First-principles data

Compound, Symmetry, Functional, Result
In3Al3SeSTe4, Cm, r2SCAN+D3(BJ), cell volume V (24 atoms) 761.5 Å³
intermetallic TiWIn6, C2/m, GGA-PBE, cell volume V (16 atoms) 336.3 Å³